{"formula": "(SiO₂)₀.₇₆(MgO)₀.₂₄ glass", "xc": "r2SCAN+rVV10", "remark": "a learned potential made the glass", "harmonic heat capacity (100 K) [J/(g K)]": 0.272, "harmonic heat capacity (150 K) [J/(g K)]": 0.433, "harmonic heat capacity (200 K) [J/(g K)]": 0.566, "harmonic heat capacity (250 K) [J/(g K)]": 0.676, "harmonic heat capacity (300 K) [J/(g K)]": 0.766, "harmonic heat capacity (400 K) [J/(g K)]": 0.902}
{"formula": "Al₀.₇Hf₀.₁₃Si₀.₀₉La₀.₀₈O₁.₄₄₇N₀.₁₀₉ glass", "xc": "r2SCAN+rVV10", "remark": "a learned potential made the glass", "harmonic heat capacity (100 K) [J/(g K)]": 0.175, "harmonic heat capacity (150 K) [J/(g K)]": 0.289, "harmonic heat capacity (200 K) [J/(g K)]": 0.387, "harmonic heat capacity (250 K) [J/(g K)]": 0.467, "harmonic heat capacity (300 K) [J/(g K)]": 0.530, "harmonic heat capacity (400 K) [J/(g K)]": 0.617}
{"formula": "Hf₀.₉Al₀.₀₅Si₀.₀₅O₀.₇₉N₀.₇₉ glass", "xc": "r2SCAN+rVV10", "remark": "a learned potential made the glass", "harmonic heat capacity (100 K) [J/(g K)]": 0.110, "harmonic heat capacity (150 K) [J/(g K)]": 0.159, "harmonic heat capacity (200 K) [J/(g K)]": 0.200, "harmonic heat capacity (250 K) [J/(g K)]": 0.231, "harmonic heat capacity (300 K) [J/(g K)]": 0.255, "harmonic heat capacity (400 K) [J/(g K)]": 0.286}
{"formula": "Si₂₄Te₂₆Se₅₀ glass", "xc": "r2SCAN+rVV10", "remark": "a learned potential made the glass", "harmonic heat capacity (100 K) [J/(g K)]": 0.200, "harmonic heat capacity (150 K) [J/(g K)]": 0.238, "harmonic heat capacity (200 K) [J/(g K)]": 0.262, "harmonic heat capacity (250 K) [J/(g K)]": 0.277, "harmonic heat capacity (300 K) [J/(g K)]": 0.287, "harmonic heat capacity (400 K) [J/(g K)]": 0.297}
{"formula": "Ge₁₀As₃₂S₅₈ glass", "xc": "r2SCAN+rVV10", "remark": "a learned potential made the glass", "harmonic heat capacity (500 K) [J/(g K)]": 0.481, "harmonic heat capacity (600 K) [J/(g K)]": 0.487}
{"formula": "(ZnO)₀.₅₀₃(GeO₂)₀.₂₉₉(In₂O₃)₀.₁₀₂(Al₂O₃)₀.₀₉₆ glass", "xc": "r2SCAN+rVV10", "remark": "a learned potential made the glass", "harmonic heat capacity (100 K) [J/(g K)]": 0.214, "harmonic heat capacity (150 K) [J/(g K)]": 0.311, "harmonic heat capacity (200 K) [J/(g K)]": 0.386, "harmonic heat capacity (250 K) [J/(g K)]": 0.444, "harmonic heat capacity (300 K) [J/(g K)]": 0.488, "harmonic heat capacity (400 K) [J/(g K)]": 0.545}
{"formula": "amorphous Sb19Ge18Se45Te18", "xc": "r2SCAN+rVV10", "remark": "a learned potential made the glass", "harmonic heat capacity (100 K) [J/(g K)]": 0.195, "harmonic heat capacity (150 K) [J/(g K)]": 0.226, "harmonic heat capacity (200 K) [J/(g K)]": 0.241, "harmonic heat capacity (250 K) [J/(g K)]": 0.248, "harmonic heat capacity (300 K) [J/(g K)]": 0.253, "harmonic heat capacity (400 K) [J/(g K)]": 0.257}
{"formula": "(Al₂O₃)₀.₇₂₄(HfO₂)₀.₂₇₆ glass", "xc": "r2SCAN+rVV10", "remark": "a learned potential made the glass", "harmonic heat capacity (500 K) [J/(g K)]": 0.711, "harmonic heat capacity (600 K) [J/(g K)]": 0.746}
{"formula": "glassy Fe₅₇Co₃₀Ta₁₃", "xc": "r2SCAN", "remark": "a learned potential made the glass; some cells are partly ordered", "harmonic heat capacity (100 K) [J/(g K)]": 0.194, "harmonic heat capacity (150 K) [J/(g K)]": 0.257, "harmonic heat capacity (200 K) [J/(g K)]": 0.288, "harmonic heat capacity (250 K) [J/(g K)]": 0.305, "harmonic heat capacity (300 K) [J/(g K)]": 0.315, "harmonic heat capacity (400 K) [J/(g K)]": 0.326}
{"formula": "Ga₂₂Te₂₁Se₂₇S₃₀ glass", "xc": "r2SCAN+rVV10", "remark": "a learned potential made the glass", "harmonic heat capacity (500 K) [J/(g K)]": 0.332, "harmonic heat capacity (600 K) [J/(g K)]": 0.335}
{"formula": "amorphous C69H31 at 1.988 g/cm³", "xc": "r2SCAN+rVV10", "remark": "a learned potential made the glass", "harmonic heat capacity (500 K) [J/(g K)]": 1.53, "harmonic heat capacity (600 K) [J/(g K)]": 1.75}
{"formula": "amorphous B58Si42 oxynitride with 7% N", "xc": "r2SCAN+rVV10", "remark": "a learned potential made the glass; the cells have voids", "harmonic heat capacity (100 K) [J/(g K)]": 0.295, "harmonic heat capacity (150 K) [J/(g K)]": 0.446, "harmonic heat capacity (200 K) [J/(g K)]": 0.580, "harmonic heat capacity (250 K) [J/(g K)]": 0.698, "harmonic heat capacity (300 K) [J/(g K)]": 0.802, "harmonic heat capacity (400 K) [J/(g K)]": 0.970}